First-principles data

* tantalum deposited on 4H-SiC(0001): r²SCAN with HSE06 band edges (remark: this method failed its lab check) electron barrier 0.82 eV, hole barrier 2.32 eV; vs experimental value: Ta on SiC (4H): Schottky barrier for electrons = 1.1 eV (film, (0001) face, n-type, I-V)
* hexagonal MoRe$_3$C$_2$ (space group P$\bar{6}$m2): r²SCAN energy of formation -0.09 eV/atom
* tetragonal YAuSe$_2$ (space group P$\bar{4}$2$_1$m): r²SCAN shifted to the HSE06 gap calculated onset above band gap 0.11 eV, onset of direct absorption at 10 per μm 2.56 eV, direct absorption at 589 nm 5.2 per μm, efficiency of an ideal solar cell 0.5 μm thick by direct absorption 28.3 %
* tetragonal NiNbO$_4$ (space group I4$_1$md), neutral Nb vacancy (VNb), calculated in a cell of 36 atoms: HSE06 calculated widest gap near the Fermi level 1.367 eV, calculated gap between filled and empty levels 1.367 eV, net spin moment of the cell 7 μB, largest spin moment on one atom 1.102 μB
* alpha-UO3 (space group P-3m1): r²SCAN energy of formation -3.17 eV/atom; vs experimental value: UO3 (phase not stated): formation enthalpy = -294 kcal/mol (298 K)
* Ba3IrIn2 (space group C2/c): r²SCAN mean Bader charge (Ba) 1.11 e, mean Bader charge (Ir) -1.71 e, mean Bader charge (In) -0.80 e
* monoclinic Sr$_2$Sb$_2$O$_2$Te$_3$ (space group C2/m): HSE06 electronic permittivity 13.9, refractive index 3.73, birefringence 2.197, reflectance below the gap 0.333, electronic polarisability 47.0 Å³ per formula unit
* cubic LiCu$_3$ (space group Pm$\bar{3}$m): LDA volume 11.0 Å³/atom
* Sn3TeS8 (space group R-3m): r²SCAN with spin–orbit coupling (remark: The undoped crystal's own electrons and holes change the coefficient by 10 μV/K or more up to 10¹⁹ per cm³ at 600 K and up to 10¹⁹ at 900 K, and the second set's often at heavier doping and lower temperature too. Those values, of which some even have their sign reversed, hang on the gap, and on giving electrons and holes the same relaxation time. r2SCAN usually makes a gap too narrow. HSE06 gives these bands a gap of 0.96 eV) undoped conductivity over relaxation time (300 K) 9.9e-05 ×10¹⁸ per Ω m s, undoped conductivity over relaxation time (600 K) 0.056 ×10¹⁸ per Ω m s, undoped conductivity over relaxation time (900 K) 0.56 ×10¹⁸ per Ω m s
* trigonal In$_7$Sb$_2$ (space group P$\bar{3}$1m): PBEsol (remark: without LO-TO splitting) top optical phonon 99 cm-1
* half-Heusler TiIrSb (space group F$\bar{4}$3m): HSE06 electronic permittivity 14.7, refractive index 3.84, birefringence 0.000, reflectance below the gap 0.344, electronic polarisability 11.3 Å³ per formula unit
* monoclinic gallium orthoarsenate (space group P2/c): r²SCAN+rVV10 electrons' distance to the next band at their edge 1.97 eV, holes' least distance to the next band, among the states near their edge 0.00 eV, hole mass in the lightest direction 6.13 mₑ, hole mass in the heaviest direction 15.38 mₑ, distance from the holes' edge to the other spin's 0.00 eV, holes' distance to the next band at their edge 0.05 eV
* monoclinic Cs$_3$AcU$_2$Te$_6$ (space group C2/m): r²SCAN+rVV10 cohesive energy 4.20 eV/atom, density 6.03 g/cm³, formation energy with spin-orbit coupling -1.398 eV/atom
* cubic BaPdSi (space group P2$_1$3): r²SCAN with spin–orbit coupling (remark: The undoped crystal's own electrons and holes change the coefficient by 10 μV/K or more up to 10²¹ per cm³ at 300 K, up to 10²¹ at 600 K and up to 10²¹ at 900 K, and the second set's often at heavier doping and lower temperature too. Those values hang on the overlap, and on giving electrons and holes the same relaxation time. HSE06 gives these bands no gap) undoped carriers of each sign (300 K) 9.7e+20 per cm³, undoped carriers of each sign (600 K) 1e+21 per cm³, undoped carriers of each sign (900 K) 1.1e+21 per cm³
* tetragonal ordered Mg$_{0.5}$Zn$_{0.5}$Te (space group I$\bar{4}$2d), +0.5% biaxial strain parallel to (110): PBEsol lowest optical phonon at the zone centre (negative if imaginary) 51.26 cm⁻¹
* trigonal NaCaNpBr$_6$ (space group P$\bar{3}$1c): r²SCAN+rVV10 nearest neighbours (Ca–Br) 2.88 Å, nearest neighbours (Np–Br) 2.90 Å, nearest neighbours (Na–Br) 2.98 Å
* Rb3Ag2PbCl9 (space group P-3m1): r²SCAN+rVV10 reflectance (450 nm) 4 %, reflectance (550 nm) 3 %, reflectance (633 nm) 20 %, reflectance (650 nm) 23 %
* orthorhombic RbAuTe (space group Pmma): HSE06 with spin–orbit coupling undoped conductivity over relaxation time (900 K) 0.0013 ×10¹⁸ per Ω m s
* tetragonal SnPbTe$_2$ (space group P4/mmm), superlattice with a 3 + 3 repeat: SevenNet-0 (machine-learned potential) volume 34.1 Å³/atom
* monoclinic bismuth orthotantalate (space group C2/c): AM05 calculated band gap 3.06 eV; vs experimental value: BiTaO4 (phase not stated): band gap = 2.7 eV
* hexagonal Mg$_3$La$_3$Pt$_2$Pd (space group P$\bar{6}$2m): HSE06 (remark: doubtful: it includes the strain energy of another functional's geometry) energy of formation -0.93 eV/atom
* FePd6Bi (space group P4/mmm): r²SCAN elastic constant (C11) 212 GPa, elastic constant (C12) 138 GPa, elastic constant (C13) 133 GPa, elastic constant (C33) 205 GPa, elastic constant (C44) 62.1 GPa, elastic constant (C66) 64.2 GPa
* tetragonal Rh$_4$AuIn$_5$ (space group P4/mmm): r²SCAN states at the Fermi level 0.34 per eV per atom
* tetragonal Y$_3$Ni$_2$Au (space group P4/mmm): r²SCAN volume 20.4 Å³/atom